Simulation summary

Cs$_{4}$Na$_{3}$CaSbTe$_{3}$ in P2$_{1}$/m; r²SCAN+rVV10; density: 4.14 g/cm³; energy above competing phases: 29 meV/atom; cohesive energy: 2.74 eV/atom
Au2InBi in Pm; r2SCAN; interband ε2 (0.5 eV): 63; interband ε2 (0.75 eV): 73; interband ε2 (1 eV): 74; interband ε2 (1.25 eV): 57; interband ε2 (1.5 eV): 36; interband ε2 (2 eV): 22